Computed values

* PtIr2 (space group P-3m1, #164), 193Ir Mössbauer effect: r2SCAN isomer shift against Ir metal (Ir) -0.12 mm/s
* IrCrSrP2 (space group I-4m2, #119), 193Ir Mössbauer effect: r2SCAN isomer shift against Ir metal (Ir) -0.16 mm/s
* GaIrRuHf (space group F-43m, #216), 193Ir Mössbauer effect: r2SCAN isomer shift against Ir metal (Ir) -0.17 mm/s, quadrupole splitting (Ir) 0.00 mm/s
* IrCo (space group Pmmn, #59), 193Ir Mössbauer effect: r2SCAN isomer shift against Ir metal (Ir) 0.59 mm/s